Computed values

r2SCAN run on Zr3Zn3N (Fd-3m) finished: elastic constant (C11) = 258 GPa, elastic constant (C12) = 80.2 GPa, elastic constant (C44) = 84.8 GPa
r²SCAN+U run on BaNiInO4 (#2) (remark: the magnetic order is undecided) finished: largest atomic moment = 1.68 μB, magnetisation = 0.12 T, lead of parallel spins over the best other order = 0.0 meV per magnetic atom
PBEsol run on Rb2AuCuSe2 (#12), uniaxially strained by +2% along [100] finished: lowest optical phonon at the zone centre (negative if imaginary) = 27.23 cm⁻¹, mean electronic relative permittivity = 5.113, long-wavelength refractive index (mean over directions) = 2.261
r²SCAN+rVV10 run on AsIF3 (#7) finished: states at the Fermi level = 0.094 per eV per atom